Formula & Space group & Functional & Unit cell volume (Z = 1) [Å³] & Volume per atom [Å³] \\
\hline
InP & P-6m2 & RPBE & 45.30 & 22.65 \\